Computed values

- Ca4Ag3Al in Pmm2: DFT (r2SCAN) width of the hyperbolic region 0.00 eV, average interband dielectric loss factor ε″ over the 800–2500 nm band 33
- orthorhombic Ni₆Sc₅Y in No. 65: DFT (r2SCAN) width of the hyperbolic region 0.00 eV, average interband dielectric loss factor ε″ over the 800–2500 nm band 13
- monoclinic Ag₃Pd₂Y₂ in No. 12: DFT (r2SCAN) width of the hyperbolic region 0.00 eV, average interband dielectric loss factor ε″ over the 800–2500 nm band 30
- monoclinic Au₂SnZn₈ in No. 12: DFT (r2SCAN) width of the hyperbolic region 0.00 eV, average interband dielectric loss factor ε″ over the 800–2500 nm band 74
- trigonal In₂LaScZn₂ in No. 156: DFT (r2SCAN) width of the hyperbolic region 0.00 eV, average interband dielectric loss factor ε″ over the 800–2500 nm band 35
- La2Pd6Ge in C2/m: DFT (r2SCAN) width of the hyperbolic region 0.00 eV, average interband dielectric loss factor ε″ over the 800–2500 nm band 26
- MgAg2 in I4/mmm: DFT (r2SCAN) width of the hyperbolic region 0.00 eV, average interband dielectric loss factor ε″ over the 800–2500 nm band 18
- trigonal Ga₈In₃Sn in No. 156: DFT (r2SCAN) width of the hyperbolic region 0.00 eV, average interband dielectric loss factor ε″ over the 800–2500 nm band 112